Calculated properties

Ga2AlN2Sb [P3m1] / PBEsol / heat of formation: -0.46 eV/atom
orthorhombic Al(OH)₃ [P2₁2₁2₁, No. 19] / r²SCAN / electron effective mass me* along the c direction: 0.43 m₀ / electron effective mass me* along the a direction: 0.43 m₀ / electron effective mass along b: 0.44 m₀
trigonal ordered Mg₀.₂Zn₀.₈Se [P3m1, No. 156] / r²SCAN / maximum phonon wavenumber: 341 cm^-1 / highest LO phonon frequency at Γ: 341 cm^-1 / arithmetic mean of the phonon frequencies: 161 cm^-1 / equivalent Debye temperature for the first phonon frequency moment: 308 K / width of the largest phonon bandgap: 43 cm^-1 / phonon zero-point energy EZP: 29.9 meV/atom
rhombohedral K₂Cd(SeO₃)₂ [R-3m, No. 166], point defect N_O, growth conditions most conducive to defect formation / r2SCAN with HSE06 band edges / formation energy with the Fermi level at midgap: 3.64 eV
tetragonal Ta₂Ir₂InSb [I-42d, No. 122] / r²SCAN / low-frequency dielectric constant: 25.7
polar orthorhombic HfO₂, ruthenium interstitial migration, charge state +1, unpaired electrons: 1 / r²SCAN / migration barrier along [0 0 1]: 2.44 eV / upper limit of the migration energy within the (0 1 0) plane: 2.75 eV / upper limit of the migration energy for three-dimensional diffusion: 3.97 eV
tetragonal GdRhSi₃ [I4mm, No. 107] / r²SCAN / Fermi-level density of states: 0.31 per eV per atom
Sr3Au3In8 [Immm] / r²SCAN / R(450 nm): 66 % / R(550 nm): 62 % / R(633 nm): 61 % / R(650 nm): 62 %
trigonal BaV₂F₆ [P-31m, No. 162] / HSE06 / calculated band gap Eg: 3.44 eV
AlS [C2/m] / r2SCAN+rVV10 shifted to the HSE06 gap / principal refractive index at 589 nm (26° from a): 2.43 / RI at 589 nm (along b): 2.60 / refractive index at 589 nm at 43° to the c axis: 2.75
Rb4Th2(P2Se6)3 [P-1], Cl on Se's site, site 2i at 0.27 0.03 0.98, in the growth that favours it most / r2SCAN+rVV10 with HSE06 band edges / defect formation energy of the +1 charge state for EF at the valence band edge: 0.10 eV / defect formation energy of the -1 charge state for EF at the valence band edge: 2.36 eV
tetragonal LaIrPdGa₂ [P4/nmm, No. 129] / r²SCAN / abs. cross section per particle volume (small sphere in water, 400–700 nm): 19 μm²/μm³ / abs. cross section per particle volume (small sphere in water, 700–1350 nm): 6.2 μm²/μm³